Simulation summary

1. Fe2AlB2 MAB phase: r2SCAN meta-GGA imaginary dielectric function ε2 (interband only) at 3 eV 14, imaginary dielectric function ε2 (interband only) at 5 eV 11
2. La2InAl5 (Amm2): r2SCAN meta-GGA imaginary dielectric function ε2 (interband only) at 3 eV 13, imaginary dielectric function ε2 (interband only) at 5 eV 9.5
3. In1 Rh4 Y3 (R-3m): r2SCAN meta-GGA imaginary dielectric function ε2 (interband only) at 3 eV 10, imaginary dielectric function ε2 (interband only) at 5 eV 11
4. Ca2 Pd5 Zn4 (Fmmm): r2SCAN meta-GGA imaginary dielectric function ε2 (interband only) at 3 eV 7.9, imaginary dielectric function ε2 (interband only) at 5 eV 4.1